{"compound": "CaCu3Zn2", "space_group": "P6/mmm", "method": "r²SCAN, for the best-conducting or the mean polarisation", "remark": "above a zero of ε1 at 8.22 eV that is too damped to count", "first plasmon energy E_p (best-conducting or mean polarisation) [eV]": 11.70}
{"compound": "AgAl2", "space_group": "I4/mmm", "system": "wavelength: 633, thickness: 10", "method": "PBEsol, for the best-conducting or the mean polarisation", "first plasmon energy E_p (best-conducting or mean polarisation) [eV]": 14.52}
{"compound": "GdAsSe", "space_group": "P4/nmm", "system": "wavelength: 633, thickness: 10", "method": "r²SCAN, for the best-conducting or the mean polarisation", "first plasmon energy E_p (best-conducting or mean polarisation) [eV]": 17.76}
{"compound": "ThCo2Si2", "space_group": "I4/mmm", "method": "r²SCAN+rVV10, for the best-conducting or the mean polarisation", "first plasmon energy E_p (best-conducting or mean polarisation) [eV]": 16.70}
{"compound": "CaCuZnP2", "space_group": "P3m1", "method": "r²SCAN+rVV10, for the best-conducting or the mean polarisation", "first plasmon energy E_p (best-conducting or mean polarisation) [eV]": 1.85}
{"compound": "ordered AgTe0.25S1.75", "space_group": "R3", "system": "wavelength: 633, thickness: 200", "method": "PBEsol, for the best-conducting or the mean polarisation", "first plasmon energy E_p (best-conducting or mean polarisation) [eV]": 1.68}
{"compound": "Mg4Cd2In2Te", "space_group": "P-3m1", "method": "r²SCAN, for the best-conducting or the mean polarisation", "first plasmon energy E_p (best-conducting or mean polarisation) [eV]": 11.41}
{"compound": "CaMgCd", "space_group": "P4/nmm", "method": "r²SCAN, for the best-conducting or the mean polarisation", "first plasmon energy E_p (best-conducting or mean polarisation) [eV]": 8.83}
{"compound": "ScTiN2", "space_group": "R-3m", "system": "wavelength: 555, thickness: 200", "method": "PBEsol, for the best-conducting or the mean polarisation", "remark": "above a zero of ε1 at 1.92 eV that is too damped to count", "first plasmon energy E_p (best-conducting or mean polarisation) [eV]": 13.19}
{"compound": "MgPd2Sn2", "space_group": "P-4m2", "system": "wavelength: 633, thickness: 10", "method": "PBEsol, for the best-conducting or the mean polarisation", "first plasmon energy E_p (best-conducting or mean polarisation) [eV]": 6.90}
{"compound": "YGeTe4", "space_group": "P4/nmm", "method": "r²SCAN+D4, for the best-conducting or the mean polarisation", "first plasmon energy E_p (best-conducting or mean polarisation) [eV]": 16.72}
{"compound": "In4Te5", "space_group": "P-3m1", "method": "r²SCAN+rVV10, for the best-conducting or the mean polarisation", "first plasmon energy E_p (best-conducting or mean polarisation) [eV]": 14.56}